Calculated properties

Q: What does HSE06 give for ordered Hf0.5Ti0.5IrCuGa (P-4m2)?
A: The cell volume is 117.6 Å³ and the number of atoms in the cell is 8.

Task: estimate the LDA result for SnZnNa2O4 (P-1).
Answer: cell volume 262.7 Å³ and number of atoms in the cell 24

Q: What does r²SCAN+U give for BaMnPO4ClF (P21/c)?
A: The cell volume (36 atoms) is 535.7 Å³.

Q: What does r2SCAN give for ScLaSrO4 (I4mm)?
A: The cell volume (14 atoms) is 204.3 Å³.

Q: What does PBEsol give for HgLi2GeO4 (C2221)?
A: The cell volume is 402.9 Å³, the number of atoms in the cell is 32 and the volume per atom is 12.59 Å³.

Q: What does MACE-MPA-0 (machine-learned potential) give for RbTaF3 (Pm-3m)?
A: The cell volume is 75.39 Å³ and the number of formula units Z is 1.

Q: What does r2SCAN give for Pb2LuAsSe6 (P4/mmm)?
A: The cell volume is 287.0 Å³ and the number of formula units Z is 1.

Task: estimate the MACE-MPA-0 (machine-learned potential) result for Al2YLaO6 (P4/mmm).
Answer: cell volume 106.9 Å³ and number of formula units Z 1

Q: What does LDA give for NiRuZrSi2 (I-4m2)?
A: The cell volume is 139.9 Å³, the number of atoms in the cell is 10 and the volume per atom is 13.99 Å³.

Task: estimate the PBEsol result for GaY2BAs4 (Pm).
Answer: cell volume (Z = 1) 174.2 Å³ and volume per atom 21.77 Å³

Q: What does r2SCAN give for Ga3Ag (P4/mmm)?
A: The cell volume is 70.64 Å³ and the number of formula units Z is 1.

Q: What does LDA give for Ta3HfSi4 (Pmma)?
A: The cell volume is 249.8 Å³ and the number of atoms in the cell is 16.

Task: estimate the r²SCAN+rVV10 result for CuCSeO3F3 (R-3).
Answer: cell volume (hexagonal axes) 728.5 Å³, number of formula units Z 6 and volume per atom 13.49 Å³

Q: What does PBEsol give for PdGeSi (I4mm)?
A: The cell volume is 92.77 Å³, the number of formula units Z is 2 and the volume per atom is 15.46 Å³.

Task: estimate the r2SCAN result for Ga3AgLa (I4mm).
Answer: cell volume (10 atoms) 206.8 Å³

Q: What does r²SCAN+rVV10 give for Si(NH3)H4 (Cm)?
A: The cell volume (18 atoms) is 203.0 Å³.